* ZnIn2Se2S2 in Cmm2, orthorhombic: LDA unit cell volume 334.5 Å³, number of formula units Z 2
* Ta3NbAs4Se4 in Pm, monoclinic: MACE-MPA-0 (machine-learned potential) (remark: doubtful: it relaxed to a cell whose proportions differ from the given one's by over 8%) unit cell volume 230.6 Å³, number of atoms in the cell 12
* AlThI in P-3m1: r²SCAN+rVV10 unit cell volume 187.6 Å³, number of formula units Z 2
* yttrium scandium aluminum nitride YScAl2N4 in Pmm2, orthorhombic: PBE unit cell volume 87.51 Å³, number of atoms in the cell 8
* francium gold selenide FrAu3Se2 in C2/m, monoclinic: PET-MAD-S 1.6 (machine-learned potential) unit cell volume 380.6 Å³, number of atoms in the cell 12
* gold fluoride Au2F5 in C2/c, monoclinic: r²SCAN unit cell volume 439.6 Å³, number of formula units Z 4, volume per atom 15.70 Å³
* vanadium gallium nitride V2GaN in R3m, rhombohedral: r²SCAN unit cell volume (hexagonal axes) 138.0 Å³, number of formula units Z 3, volume per atom 11.50 Å³
* kalininite (ZnCr2S4): r²SCAN, at 300 K with vibrations unit cell volume (Z = 8) 1010 Å³, volume per atom 18.04 Å³